DFT results

According to r2SCAN+U, MnNbO$_{3}$ [P-1, #2] (evaluated at temperature T = 300 K) has a lattice contribution to the thermal conductivity parallel to a of 7.2 W m-1 K-1, a b-axis lattice thermal conductivity of 7.4 W m-1 K-1 and a κ$_{L}$ along c of 6.0 W m-1 K-1. At the DFT-r2SCAN level, banalsite (Na$_{2}$BaAl$_{4}$Si$_{4}$O$_{16}$) [Iba2, #45] (evaluated at temperature T = 600 K) shows a lattice component of thermal conductivity (κ$_{l}$) of 2.0 W m-1 K-1, a κ$_{lat}$ without phonon-isotope scattering of 2.0 W m-1 K-1, a lattice thermal conductivity κ$_{L}$ for 100 nm grains of 1.9 W m-1 K-1, a thermal diffusivity due to phonons of 0.73 mm²/s, an isochoric heat capacity per unit volume of 2.72 MJ/(m³ K) and a heat-capacity-weighted relative anharmonic linewidth (% of phonon frequency) of 4.5.